{"formula": "Zr3GeP", "sg": "Cmcm", "xc": "HSE06", "conventional cell volume (Z = 4) [Å³]": 397.0}
{"formula": "Sr3AsBi", "sg": "Pmmn", "xc": "PBEsol", "conventional cell volume [Å³]": 351.9, "number of atoms in the cell": 10}
{"formula": "RuIr2", "sg": "Immm", "xc": "PBEsol", "conventional cell volume [Å³]": 82.79, "number of formula units Z": 2}
{"formula": "AgHg2InSe4", "sg": "I-42m", "xc": "HISS", "conventional cell volume (Z = 2) [Å³]": 452.8}